First-principles data

Cu1 Dy3 Ge1 Se7 (P6$_{3}$) | r2SCAN with HSE06 band edges | p-type doping limit above the VBM: 0.31 eV | n-type Fermi-level limit below the conduction band edge: 0.65 eV
Cd1 In1 P1 S1 (R3m) | r2SCAN+rVV10 with HSE06 band edges | p-type doping limit above the VBM: 0.44 eV | n-type Fermi-level limit below the conduction band edge: -0.36 eV
AgSO3F (P21) | r2SCAN with HSE06 band edges (remark: only lower bounds) | p-type doping limit above the VBM: -0.08 eV | n-type Fermi-level limit below the conduction band edge: 2.31 eV